CsPt$_{2}$S$_{3}$ (space group R$\bar{3}$m)
functional: DFT (PBEsol)
unit cell volume (hexagonal axes): 910.2 Å³
number of atoms in the cell: 36

Li$_{2}$AuAs (space group Cmcm)
functional: DFT (r2SCAN)
unit cell volume: 281.6 Å³
number of formula units Z: 4

Ba$_{3}$AgAl (space group P2$_{1}$/m)
functional: DFT (r2SCAN)
unit cell volume: 419.9 Å³
number of formula units Z: 2
volume per atom: 41.99 Å³

Mn13Ge2 (space group P-1)
functional: DFT (r2SCAN)
unit cell volume (15 atoms): 222.0 Å³

KCd$_{3}$InO$_{5}$ (space group R3m)
functional: DFT (r2SCAN)
unit cell volume (hexagonal axes, Z = 3): 417.9 Å³

W$_{2}$NbC$_{3}$ (space group P$\bar{3}$m1)
functional: SevenNet-0 (machine-learned potential)
remark: doubtful: it relaxed to a cell whose proportions differ from the given one's by over 8%
unit cell volume: 65.24 Å³
number of atoms in the cell: 6
volume per atom: 10.87 Å³

Hf$_{2}$Co$_{2}$SnSb (space group I$\bar{4}$2d)
functional: DFT (r2SCAN)
unit cell volume: 445.2 Å³
number of formula units Z: 4

ZrNiBi (space group F-43m)
functional: hybrid DFT (HSE06)
unit cell volume: 239.5 Å³
number of atoms in the cell: 12
volume per atom: 19.96 Å³